Computed values

| Compound | Symmetry | System | Theory | Mean transverse strain [%] |
|---|---|---|---|---|
| RuAl2 | I4/mmm | +1% uniaxial strain along [001] | r²SCAN | -0.264 |
| LaPdAuSn2 | P4/nmm | +1.5% uniaxial strain along [110] | r²SCAN | -0.520 |
| Cl<sub>3</sub>Np | P6<sub>3</sub>/m | +1.5% strain applied along the [0001] axis | GGA-PBEsol | -0.615 |
| ordered BaZn<sub>3.5</sub>Cd<sub>0.5</sub> | P-4m2 | +1% strain applied along the [110] axis | r²SCAN | -0.509 |
| Br<sub>2</sub>FLa | P6<sub>3</sub>/mmc | -0.75% strain applied along the [11-20] axis | HSE06+D3 | 0.205 |